First-principles data

MnPdTe4 (#12), (100) face | the study of adsorption in BEEF-vdW (on RPBE's structures) | BEEF-vdW ensemble spread in ΔE_ads(OOH): 0.53 eV